crystal  symmetry  functional  result
barium dioxide  Cmcm  r2SCAN meta-GGA  conventional cell volume (12 atoms) 244.8 Å³; volume per atom 20.40 Å³
calcium niobium boride (CaNbB4)  P6/mmm  r2SCAN-L  unit-cell volume (6 atoms) 62.52 Å³
W2B  I4/mcm  DFT (PBEsol)  cell volume V (Z = 4) 145.6 Å³
hexagonal Y2O2S  P-3m1  optB86b-vdW  volume of the conventional unit cell (5 atoms) 81.50 Å³
sodium gallium germanide (NaGa2Ge2)  I4/mmm  DFT (PBE)  cell volume (Z = 2) 219.2 Å³
barium metagermanate  R32  r2SCAN+rVV10  unit-cell volume (hexagonal axes) 416.1 Å³; number of atoms in the cell 30
copper vanadium oxide (CuV5O12)  C2  r2SCAN+U  volume of the conventional unit cell (Z = 2) 475.9 Å³
SnCuGe  F-43m  r2SCAN meta-GGA  unit cell volume (12 atoms) 234.4 Å³
silver gold antimonide (AgAu2Sb2)  I4/mmm  DFT (PBE)  cell volume 234.4 Å³; number of formula units Z 2
Mo-Ru-Ni compound Mo3Ru2Ni  P-6m2  HSE06 hybrid DFT  volume of the conventional unit cell 83.12 Å³; number of atoms in the cell 6
Ti-Pt-Be compound Ti2PtBe  Pmmn  r2SCAN meta-GGA  volume of the unit cell 114.6 Å³; number of formula units Z 2; volume per atom 14.33 Å³
rhombohedral Bi2Te3  R-3m  rev-vdW-DF2  unit-cell volume (hexagonal axes) 522.0 Å³; number of formula units Z 3
Hf-Zr-Pt-Li compound Hf3Zr3PtLi  R3  DFT (PBEsol)  cell volume (hexagonal axes, Z = 3) 473.6 Å³
Mg-Zr-Ni-In compound MgZrNi2In  Cmmm  r2SCAN meta-GGA  volume of the conventional unit cell 334.9 Å³; number of atoms in the cell 20
sodium gadolinium tantalum oxide (NaGd2TaO6)  P21/c  r2SCAN meta-GGA  volume of the unit cell (20 atoms) 259.2 Å³
NbAsBr  P3m1  rev-vdW-DF2  unit cell volume 67.42 Å³; number of formula units Z 1
indium gallium nitride (InGaN2)  P-4m2  rSCAN  unit cell volume (4 atoms) 53.41 Å³
strontium thorium vanadium oxide (SrThV2O6)  P21/m  r2SCAN+U  unit cell volume (Z = 2) 241.8 Å³; volume per atom 12.09 Å³
Mn-Co-Pt compound Mn5Co4Pt  P4/mmm  PET-OMat-S (machine-learned potential)  volume of the conventional unit cell 123.4 Å³; number of atoms in the cell 10
ScIr2Ga  Fm-3m  DFT (PBEsol)  volume of the unit cell 237.0 Å³; number of atoms in the cell 16
tantalum tetratelluride  P4/mcc  WC  unit-cell volume (10 atoms) 286.4 Å³
Au2RbPS4  I222  r2SCAN-L  unit-cell volume 419.1 Å³; number of formula units Z 2
Ca2Rh2As  C2/c  r2SCAN meta-GGA  conventional cell volume (20 atoms) 406.4 Å³
Pt7Al  Fm-3m  MS0  unit cell volume 464.7 Å³; number of atoms in the cell 32; volume per atom 14.52 Å³